With r²SCAN, we obtain for Ba7Pd(BO3)6 in R-3, no. 148 a mass-specific isochoric heat capacity at 298 K of 0.390 J/(g K). With r2SCAN+rVV10, we obtain for CdCl2-type CdBr2 in R-3m a mass-specific isochoric heat capacity at 298 K of 0.268 J/(g K).